Computed values

VW6Mo5 (space group Immm, no. 71) by r2SCAN → ΔHf -0.04 eV atom⁻¹
FePt3Ga (space group C2/c, no. 15) by r2SCAN → ΔHf -0.45 eV atom⁻¹